At the r2SCAN+rVV10 level, tetragonal ThGeS [I4/mmm] shows a density of 8.37 g/cm³, an energy above competing phases of -103 meV/atom, a cohesive energy of 6.11 eV/atom and a states at Fermi level of 0.22 per eV per atom. As measured, ThGeS (tetragonal, P4/nmm) has a density of 8.4 g/cm³ (powder, X-ray density).

According to r2SCAN meta-GGA, rhombohedral UTa2Nb2 [R-3m] has a density of 13.98 g/cm³, an energy above competing phases of 98 meV/atom, a cohesive energy of 6.76 eV/atom and a states at Fermi level of 1.10 per eV per atom.